Simulation summary

Q: What does PBEsol+DMFT at 600 K with U = 8 eV and a fixed double counting give for chromium gallium carbide (Cr2GaC) [P6_3/mmc, hexagonal] (u: 8.0, double counting: fixed, bands: pbesol, kelvin: 600)?
A: The magnetic ions' share of the states at the poorer edge of the gap by DMFT, taken as 0 if there is no gap or a wide band sets it is 0.00 %.

Q: What does r²SCAN+rVV10 give for SnSc2Te [I4_1/amd, tetragonal]?
A: The plasma frequency is 2.30 eV, the rms Fermi velocity is 5.46 ×10⁵ m/s, the resistivity times mean free path is 52.1 ×10⁻¹⁶ Ω m², the lowest plasma frequency is 2.25 eV, the highest plasma frequency is 2.40 eV and the resistivity times mean free path along best axis is 47.1 ×10⁻¹⁶ Ω m².

Task: estimate the r²SCAN+rVV10 result for Bi3Y4Te [I4/mmm, tetragonal].
Answer: absorption of a small sphere in water (400 to 700 nm) 11 μm²/μm³ and absorption of a small sphere in water (700 to 1350 nm) 5.2 μm²/μm³

Task: estimate the HSE06 result for C10H16F6N10O2Si [P-1, triclinic].
Answer: calculated least direct gap 4.60 eV and calculated band gap with spin-orbit coupling 4.53 eV

Q: What does r2SCAN give for MgTiRhIn [P4mm]?
A: The wavelength (dip in reflectance) is 570 nm and the reflectance (dip in reflectance) is 50 %.

Q: What does GW (G0W0@r²SCAN) give for Ag2SiS3 [Cmc21]?
A: The calculated least direct gap is 2.92 eV, the quasiparticle weight at valence top is 0.77, the quasiparticle weight at conduction bottom is 0.80, the calculated band gap with spin-orbit coupling is 2.47 eV and the calculated least direct gap with spin-orbit coupling is 2.88 eV.

Task: estimate the PET-MAD-S 1.6 (machine-learned potential) result for a neutral titanium-on-tin antisite defect (Ti_Sn) in SnPdTi6 [Pm-3, cubic] (32 atoms per supercell, pure elements as reference).
Answer: formation energy 1.4 eV

Q: What does HSE06 give for yttrium oxyorthogermanate (Y2GeO5) [P2_1/c, monoclinic]?
A: The calculated least direct gap is 5.73 eV and the calculated band gap with spin-orbit coupling is 5.72 eV.

Q: What does r2SCAN give for BeNaSb [P6_3/mmc, hexagonal] (T = 600 K)?
A: The lattice thermal conductivity within one 100 nm grain (a) is 3.2 W/(m K), the lattice thermal conductivity within one 100 nm grain (b) is 3.2 W/(m K) and the lattice thermal conductivity within one 100 nm grain (c) is 0.52 W/(m K).

Q: What does r2SCAN give for Sn3In3Li2 [R-3m, rhombohedral]?
A: The root-mean-square Fermi velocity is 5.54 10⁵ m/s, the plasma frequency along a is 2.77 eV, the plasma frequency along b is 2.77 eV and the plasma frequency along c is 1.01 eV.

Q: What does r²SCAN+U give for Ti3MgO6 [R-3, rhombohedral]?
A: The shear modulus is 89.7 GPa, the Young's modulus is 225 GPa, the Poisson ratio is 0.26, the density is 4.03 g/cm³, the hydrostatic bulk modulus is 153 GPa and the universal anisotropy index is 0.26.

Task: estimate the r²SCAN with HSE06's shift result for amorphous B46Ca23Al19Si12 oxide (remark: a learned potential made the glass).
Answer: calculated Tauc gap 6.785 eV and refractive index at 633 nm 1.579

Task: estimate the HSE06 result for a neutral palladium monovacancy (V_Pd) (next to 2 Ca, 2 Nb and 8 Pd) in Pd6NbCa [P4/mmm, tetragonal] (32 atoms per supercell, pure elements as reference) (remark: doubtful: it includes the strain energy of another functional's geometry).
Answer: formation energy 2.1 eV

Task: estimate the optB88-vdW result for Al3BN2P2 [P-4m2, tetragonal] (biaxially strained by +1.6% in the (001) plane).
Answer: lowest optical phonon at the zone centre (negative if imaginary) 180.1 cm⁻¹

Q: What does HSE06 give for Si on Ga's site in defect chalcopyrite ZnGa2Se4 [I-4] (site 2c at 0 0.5 0.25)?
A: The transition level above valence band (+1/0) is 2.49 eV and the transition level below conduction band (+1/0) is 0.03 eV.

Q: What does r²SCAN+rVV10 give for P4/mmm TiAl(110) on Pnnm RuSb2(010)?
A: The shortest distance across is 2.63 Å and the interface dipole is -0.453 eV.

Task: estimate the r2SCAN result for Ga2GeTe [I-42d] (remark: without LO-TO splitting).
Answer: highest zone-center phonon 292 cm⁻¹

Q: What does r²SCAN+U give for MnY3O7 [C222_1, orthorhombic]?
A: The energy above hull is 83 meV/atom and the density is 5.20 g/cm³.

Q: What does r²SCAN+rVV10 give for tetragonal barium titanate (210) with a hexagonal SrIn2P2(10-10) overlayer?
A: The work of separation is 0.629 J/m², the shortest distance across is 2.17 Å and the interface dipole is 0.242 eV.

Q: What does r2SCAN give for MgCoCu [Imma]?
A: The largest spin moment within a sphere is 1.67 μB and the best other order less best altermagnet is -247 meV per magnetic atom.

Q: What does r2SCAN give for ZnPtTa [P-62m, hexagonal]?
A: The elastic constant (C11) is 370 GPa, the elastic constant (C12) is 159 GPa, the elastic constant (C13) is 143 GPa, the elastic constant (C33) is 332 GPa and the elastic constant (C44) is 83.3 GPa.

Task: estimate the r2SCAN result for RhNiNb6 [Pm-3, cubic].
Answer: shear modulus 86.7 GPa, Young's modulus 228 GPa, Poisson ratio 0.31, density 8.95 g/cm³, hydrostatic bulk modulus 203 GPa and universal anisotropy index 0.58

Q: What does HSE06 give for aluminum monoselenide (AlSe) [C2/m, monoclinic]?
A: The calculated least direct gap is 2.43 eV and the calculated band gap with spin-orbit coupling is 2.30 eV.

Task: estimate the r²SCAN+rVV10 result for I4/mcm Co2B(211) on Fm-3m ScS(100).
Answer: work of separation 2.16 J/m², shortest distance across 2.44 Å and contact potential 2.16 eV